orthorhombic germanium(II) selenide (GeSe) (Cmcm, #63) by r²SCAN+rVV10 => volume of the unit cell 209.9 Å³, number of atoms in the cell 8